HSE06 predicts that S on As's site in ZnAlAsS (space group R3m) has a (+/0) thermodynamic transition level above the valence band edge of 2.24 eV and a (+/0) thermodynamic transition level below the conduction band edge of 0.03 eV. r²SCAN+rVV10 with HSE06 band edges gives the O vacancy (Vac<sub>O</sub>) in divanadium pentoxide (space group C2/m, monoclinic) (4i site at (0.15, 0, 0.48)) (remark: further charges may be stable) a (2+/+) thermodynamic transition level above the valence band edge of 2.52 eV and a (2+/+) thermodynamic transition level below the conduction band edge of 0.61 eV.